Q: What does optB88-vdW give for NbIr3 (Pm-3m)?
A: The electronic DOS in a window of about ±0.2 eV centered on the Fermi energy is 0.407 states/eV per atom and the mean magnitude of the group velocity on the Fermi surface is 6.011 10⁵ m/s.

Task: estimate the PBE result for cubic Laves phase lanthanum dialuminide (#227).
Answer: electronic DOS in a window of about ±0.2 eV centered on the Fermi energy 0.643 states/eV per atom

Task: estimate the r2SCAN result for WVN2 (#187).
Answer: electronic DOS in a window of about ±0.2 eV centered on the Fermi energy 0.485 states/eV per atom, mean magnitude of the group velocity on the Fermi surface 4.363 10⁵ m/s, Voigt–Reuss–Hill shear modulus 239.2 GPa, Young's modulus E in the Hill approximation 590.2 GPa, C11 693.6 GPa and C12 176.1 GPa

Task: estimate the PBEsol result for niobium.
Answer: electronic DOS in a window of about ±0.2 eV centered on the Fermi energy 1.468 states/eV per atom, mean magnitude of the group velocity on the Fermi surface 5.773 10⁵ m/s, Voigt–Reuss–Hill shear modulus 29.89 GPa, Young's modulus E in the Hill approximation 85.05 GPa, C11 264.7 GPa and C12 143.1 GPa
When it is measured, the shear modulus is 38 GPa (bcc), the Young's modulus is 103.07 GPa (298 K, quasi-isotropic), the C11 is 253 GPa (bcc) and the C12 is 134 GPa (single crystal, 298 K, adiabatic).

Q: What does PBEsol give for antiperovskite Sc3AlC (#221)?
A: The electronic DOS in a window of about ±0.2 eV centered on the Fermi energy is 0.226 states/eV per atom, the Voigt–Reuss–Hill shear modulus is 87.74 GPa, the Young's modulus E in the Hill approximation is 206.5 GPa, the C11 is 234.2 GPa, the C12 is 42.47 GPa and the C44 is 82.71 GPa.

Q: What does AM05 give for B2 YAu?
A: The electronic DOS in a window of about ±0.2 eV centered on the Fermi energy is 0.598 states/eV per atom and the mean magnitude of the group velocity on the Fermi surface is 6.167 10⁵ m/s.